We ran r²SCAN+rVV10, harmonic, at constant volume on PdPt2Cl6 (C2/m, no. 12) and found that its harmonic heat capacity at 298 K by r2SCAN is 204.3 J/(mol K). We ran r²SCAN, harmonic, at constant volume on Mg2Ti3B2O4 (P-6m2, no. 187) and found that its harmonic heat capacity at 298 K by r2SCAN is 190 J/(mol K). We ran r²SCAN+rVV10, harmonic, at constant volume on Lu2TeO6 (P21212, no. 18) and found that its harmonic heat capacity at 298 K by r2SCAN is 169.2 J/(mol K). When YMg2In (P4/mmm) is calculated with r²SCAN, harmonic, at constant volume, the harmonic heat capacity at 298 K by r2SCAN is 95.2 J/(mol K).